Compound & Space group & Case & Theory & Remark & Specific surface energy [J m-2] \\
\hline
Ni2HfGa & Fm-3m & (110) surface, ending in Ni2HfGa over Ni2HfGa & r2SCAN & - & 1.80 \\
VCo3Ni4 & I4/mmm & (100) surface, 5.2 Å film & PBEsol & doubtful & 2.94 \\
BaNi9P5 & P63/mmc & (10-10) surface plane, half a layer of Ba termination above 2 Ni & r2SCAN & - & 1.64 \\
CdHg4STe4 & Imm2 & (100) surface, 9.0 Å film & r2SCAN & - & 0.17 \\
CoNiB & Fmmm & (111) surface plane & r2SCAN & - & 2.67 \\
La3Ni4 & Cmcm & (001) surface plane, NSP calculation & r2SCAN & - & 0.78 \\
Cr4AlGeC2 & P-6m2 & (10-10) surface plane & r2SCAN & - & 1.63 \\
HfZr4O & C2/c & (71-1) surface plane & r²SCAN+rVV10 & - & 2.19 \\
double perovskite barium indium niobate & - & (311) surface plane & r2SCAN & - & 1.25 \\
Zr3ZnN & Cmcm & (110) surface plane, 6.4-Å-thick slab & PBEsol & - & 2.20 \\
Zr8Pd3Zn & P4/mmm & (100) surface, ending in half a plane of Zr4Pd2 over Zr4PdZn & r2SCAN & - & 2.04 \\
Mn5ZnN2 & Cmmm & (010) surface plane & r2SCAN & - & 1.06 \\
Ni2AuSn4 & R-3m & (0001) surface, ending in Sn over Ni & r2SCAN & - & 0.94 \\
Zr5Ti4Ir4 & I4/m & (101) surface, 4.0 Å film & PET-OMat-S (machine-learned potential) & - & 1.73 \\
Nb2CuCS2 & P3m1 & (11-20) surface plane, 10.0-Å-thick slab & SevenNet-0 (machine-learned potential) & - & 0.94 \\
LiCdPS4 & I-4 & (123) surface plane & r2SCAN & - & 0.35 \\
ScAsTe & Pnma & (010) surface plane, 9.7-Å-thick slab & r²SCAN+SOC & doubtful: it includes the strain energy of another functional's geometry & 0.95 \\
Ca3CdO4 & Pmmn & (100) surface plane & r2SCAN & - & 0.68 \\
oxygen difluoride (OF2) & Aea2 & (110) surface plane & r²SCAN+rVV10 & - & 0.09 \\
HfTiNi2 & R-3m & (11-20) surface plane, 8.3-Å-thick slab & r2SCAN & - & 2.06 \\
ZnAlSbTe & R3m & (01-15) surface & r²SCAN+rVV10 & may be polar & 0.79 \\
CaTaIr & P4/nmm & (100) surface, 4.5 Å film & BEEF-vdW & doubtful: it includes the strain energy of another functional's geometry & 1.44 \\
Fe2Pd3CuAl6 & P4/mmm & (100) surface plane & r2SCAN & - & 1.53 \\
NbRhPt3 & Cmcm & (001) surface plane, 7.7-Å-thick slab & r²SCAN+SOC & doubtful: it includes the strain energy of another functional's geometry & 2.47 \\